Calculated properties

Ni2Mo3O8 (space group P63mc, no. 186), Sb on the Ni site (6-fold site), 1-in-4 replacement / DFT-r2SCAN (remark: doubtful: the cells may differ in a second way, such as a distortion that only some of them made, so their differences needn't come from the stated change) / calculated HOMO-LUMO gap 0.127 eV
Mg2SiO4 (space group Cmc21, no. 36), Sb on the Si site, 1-in-6 replacement / DD-RSH-CAM / calculated HOMO-LUMO gap 3.222 eV / total magnetization of the cell 1 μ_B / maximum local spin moment 0.331 μ_B
Ga3Al2N2P3 (space group Cm), neutral Ga vacancy (site 1 of 3), 30-atom cell / DFT-PBEsol (remark: doubtful: the moment doesn't fit the electron count, so bands are partly filled on this k-mesh) / calculated HOMO-LUMO gap 0.000 eV
TlCuHfS3 (space group Cmcm), Br substituting for S (3-fold site), 1 in 18 / DFT (LDA) / calculated HOMO-LUMO gap 0.000 eV
CdHgSe2 (space group P1) / r2SCAN+rVV10 / calculated HOMO-LUMO gap 0.139 eV
CoB2O4 (space group C2/c, no. 15), Sb on the Co site, dopant: Sb, 25% / optB88-vdW (remark: not the ground state) / calculated HOMO-LUMO gap 0.225 eV
GdP5 (space group P21/m) / SOGGA / calculated HOMO-LUMO gap 0.000 eV